{"formula": "Mn4Fe3Al (112)", "sg": "#71", "xc": "DFT (r2SCAN)", "E_vac − EF [eV]": 4.20}
{"formula": "Mn2CoGe (001)", "sg": "#44", "case": "top layer MnGe, then MnCo", "xc": "DFT (r2SCAN)", "E_vac − EF [eV]": 4.04}